DFT results

[PBEsol] AlYB2O6 [R-3, #148]: conventional cell volume (hexagonal axes, Z = 3) = 290.9 Å³
[PBEsol] B2 nickel monoaluminide: cell volume (Z = 1) = 23.44 Å³
[PBE] ZnCd3Se4 (zinc cadmium selenide) [P-43m, #215]: unit cell volume (8 atoms) = 225.1 Å³
[r2SCAN] CsLaHf2O6 (cesium lanthanum hafnium oxide) [Pmc21, #26]: unit cell volume (20 atoms) = 286.2 Å³
[PBEsol] Zr3GeO8 [I-42m, #121]: unit cell volume = 260.6 Å³, number of atoms in the cell = 24
[r2SCAN] BaCaCdAs2 [Cmc21]: cell volume V (Z = 4) = 569.5 Å³, volume per atom = 28.47 Å³
[r2SCAN+rVV10] α-MgLiP: conventional cell volume = 213.6 Å³, number of atoms in the cell = 12, volume per atom = 17.80 Å³
[r2SCAN] Na4MgO3 (sodium magnesium oxide) [P-1, #2]: unit cell volume = 222.7 Å³, number of formula units Z = 2
[MACE-MPA-0 (machine-learned potential)] intermetallic TiCoNi2Al2 [P3m1, #156]: unit cell volume (6 atoms) = 74.40 Å³
[r2SCAN] CuMg3O4 (copper magnesium oxide) [Cmmm, #65]: conventional cell volume = 149.8 Å³, number of atoms in the cell = 16
[r2SCAN] BaCaAuP [F-43m]: unit cell volume (Z = 4) = 429.8 Å³, volume per atom = 26.86 Å³
[vdW-DF3-opt1] Zr2WGe2 (zirconium tungsten germanide) [P4/mbm, #127]: unit-cell volume (10 atoms) = 174.5 Å³, volume per atom = 17.45 Å³
[SevenNet-0 (machine-learned potential)] FeNiB2 [I-4m2]: volume of the conventional unit cell (16 atoms) = 128.8 Å³
[PBEsol] intermetallic Ag5Al4 [I4/mmm, #139]: cell volume V (18 atoms) = 290.6 Å³, volume per atom = 16.15 Å³
[AM05] Ba3SrNb2O9 (barium strontium niobium oxide) [P-3m1, #164]: conventional cell volume = 235.6 Å³, number of atoms in the cell = 15, volume per atom = 15.70 Å³
[r2SCAN] Ti3Tl [Pm-3n]: unit-cell volume = 144.8 Å³, number of atoms in the cell = 8, volume per atom = 18.10 Å³